Calculated properties

At the r2SCAN with HSE06 band edges level, an Al vacancy (V<sub>Al</sub>) in CuMg<sub>2</sub>AlSe<sub>4</sub> (space group I-42m) shows a N<sub>unpaired</sub> (q = +2) of 1, a N<sub>unpaired</sub> (q = +1) of 0.00, a N<sub>unpaired</sub> (q = 0) of 3, a N<sub>unpaired</sub> (q = -1) of 2, a N<sub>unpaired</sub> (q = -2) of 1 and a N<sub>unpaired</sub> (q = -3) of 0.00. At the r²SCAN level, ScRhSn (space group P-62m) shows a N(E<sub>F</sub>) including spin-orbit coupling of 0.54 per eV per atom. According to r2SCAN+rVV10 with HSE06 band edges, the 2D heterostructure ZrS<sub>2</sub>/phosphorene (remark: unreliable, as it has next to no gap) has an E<sub>c</sub>(ZrS<sub>2</sub>) - E<sub>c</sub>(phosphorene) of -1.07 eV. At the r2SCAN+rVV10 level, ZrMo2SnS8 (space group P2/m) (at 4 GPa) shows an electronic DOS in a window of about ±0.4 eV centered on the Fermi energy of 0.294 states/eV per atom. According to r2SCAN+rVV10, ordered In<sub>0.5</sub>Al<sub>0.5</sub>Se (space group C2/c) has a C<sub>11</sub> of 57.4 GPa, a C<sub>12</sub> of 12.5 GPa, a C<sub>13</sub> of 23.7 GPa, a C<sub>22</sub> of 34.5 GPa, a C<sub>23</sub> of 14.3 GPa and a C<sub>33</sub> of 55.5 GPa. At the r2SCAN+rVV10 with HSE06 band edges level, the Cd (0001) (P6<sub>3</sub>/mmc)/Mg<sub>2</sub>GeO<sub>4</sub> (111) (Fd-3m) interface (remark: this method failed a lab check: a barrier's change between two metals on one substrate) shows a barrier height Φ<sub>Bn</sub> of 0.41 eV and a barrier height Φ<sub>Bp</sub> of 4.84 eV. According to r²SCAN, HfPTe (space group Immm) has an interband contribution to ε<sub>2</sub> at 3 eV of 11 and an interband contribution to ε<sub>2</sub> at 5 eV of 13. At the HSE06 level, a Cu vacancy (V<sub>Cu</sub>) in ordered CuBSe<sub>0.5</sub>S<sub>1.5</sub> (space group C2) shows a (−/0) thermodynamic transition level above the valence band edge of 0.09 eV and a (−/0) thermodynamic transition level below the conduction band edge of 2.48 eV. According to r²SCAN, Y(SeO<sub>3</sub>)F (space group P-1) has a shear modulus of elasticity of 24.4 GPa, a Young's modulus of elasticity of 59.9 GPa, a Poisson's ratio of 0.23, a mass density of 3.98 g/cm³, a B of 23.2 GPa and an A<sub>U</sub> of 11. According to PBEsol, Cd<sub>3</sub>CaO<sub>4</sub> (space group Cmmm) (+0.5% biaxial strain in the (001) plane) has a mean atomic volume of 13 Å3/atom. According to r2SCAN+rVV10, C8H12Br2N5ORe (space group P-1) has a formation energy per atom of -0.1 eV atom⁻¹. At the r²SCAN level, Nb<sub>6</sub>W<sub>5</sub>Mo (space group Immm) shows a C<sub>11</sub> of 339 GPa, a C<sub>12</sub> of 166 GPa, a C<sub>13</sub> of 217 GPa, a C<sub>22</sub> of 391 GPa, a C<sub>23</sub> of 167 GPa and a C<sub>33</sub> of 340 GPa. According to r²SCAN, CaAl<sub>2</sub>O(BO<sub>3</sub>)<sub>2</sub> (space group R-3c) has a frequency ω of the strongest infrared-active mode of 1273 cm^-1, a maximum IR mode intensity of 4789 km/mol, a total IR intensity of 9163 km/mol and a frequency of the highest polar LO mode of 1407 cm^-1. At the r²SCAN level, YScGa (space group Pnma) shows an yttrium 4d density of states at the Fermi energy per eV per yttrium atom of 0.63, a scandium 3d density of states at the Fermi energy per eV per scandium atom of 0.65, a gallium 4s density of states at the Fermi energy per eV per gallium atom of 0.008 and a gallium 4p density of states at the Fermi energy per eV per gallium atom of 0.32. At the TASK level, silver(I) oxide (space group R-3m) shows an electronic DOS in a window of about ±0.2 eV centered on the Fermi energy of 0.645 states/eV per atom. At the r2SCAN+rVV10 level, SrPtBi (space group Pnma) shows a strontium 4d density of states at the Fermi energy per eV per strontium atom of 0.39, a platinum 5d density of states at the Fermi energy per eV per platinum atom of 0.36, a bismuth 6s density of states at the Fermi energy per eV per bismuth atom of 0.021 and a bismuth 6p density of states at the Fermi energy per eV per bismuth atom of 0.57. According to HSE12s, Al<sub>3</sub>Ga<sub>3</sub>As<sub>2</sub>Sb<sub>4</sub> (space group C222) has a mean atomic volume of 22 Å3/atom. At the r²SCAN level, Y<sub>2</sub>IrGe (space group Amm2) shows a shear modulus of elasticity of 36 GPa and a Young's modulus of elasticity of 97 GPa. At the r2SCAN+rVV10 level, Pt<sub>3</sub>Si (10-1) (C2/m)/CsH (110) (Fm-3m) shows a closest atomic contact across the interface of 1.54 Å and an interfacial dipole shift of 3.86 eV. At the LDA level, L12 Pt<sub>3</sub>Cd (on the lattice of Pt3In) shows a lowest zone-center optical phonon frequency (negative if imaginary) of 114.0 cm^-1. At the MACE-MPA-0 (machine-learned potential) level, In<sub>3</sub>Sn (space group P6<sub>3</sub>/mmc) shows a VRH shear modulus G of 1.63 GPa, an isotropic Young's modulus in the Voigt–Reuss–Hill (VRH) scheme of 4.82 GPa, a single-crystal elastic constant C11 of 34.93 GPa, a single-crystal elastic constant C12 of 33.24 GPa, a single-crystal elastic constant C13 of 25.91 GPa and a single-crystal elastic constant C33 of 47.36 GPa. At the r²SCAN level, Cu3GeN (space group Pm-3m) shows a lowest zone-center optical phonon frequency (negative if imaginary) of -79.57 cm^-1. At the r²SCAN level, ordered Mg<sub>0.5</sub>Hg<sub>0.5</sub>SnP<sub>2</sub> (space group I-4) shows a lowest zone-center optical phonon frequency (negative if imaginary) of 52.71 cm^-1, a mean phonon thermal conductivity κ<sub>ph</sub> at a temperature of 300 K of 4.969 W/m-K, a κ<sub>ph</sub>(300 K) perpendicular to the c axis of 5.201 W/m-K, a c-axis κ<sub>lat</sub> at 300 K of 4.505 W/m-K and an isotropic average of the lattice thermal conductivity tensor at 300 K in the absence of isotopic disorder of 5.098 W/m-K. At the r2SCAN+U+rVV10 level, TlNiVBr<sub>6</sub> (space group C2) shows a mean atomic volume of 30 Å3/atom.